{"compound": "AsAuO4", "space_group": "C2/c", "system": "Si(As) defect, chemical potentials set by the host's decomposition products", "method": "r²SCAN with HSE06 band edges", "formation energy with Fermi level at valence band top (charge +1) [eV]": 2.51, "formation energy with Fermi level at valence band top (charge 0) [eV]": 2.28, "formation energy with Fermi level at valence band top (charge -1) [eV]": 3.86}
{"compound": "hexagonal Nb3Te4 (10-10) deposited on B2 TmTl (110), fit 2", "method": "r²SCAN+rVV10", "work of separation [J/m²]": 1.35, "shortest distance across [Å]": 2.81, "contact potential [eV]": -0.125}
{"compound": "Al2C3N6", "space_group": "R-3c", "system": "P(N) defect, chemical potentials set by the host's decomposition products", "method": "r²SCAN with HSE06 band edges", "remark": "further charges may be stable", "formation energy with Fermi level in mid gap [eV]": 4.39}
{"compound": "ordered Mg0.5Zn3.5SO3", "space_group": "P3m1", "method": "r²SCAN", "electron effective mass [m_e]": 0.22}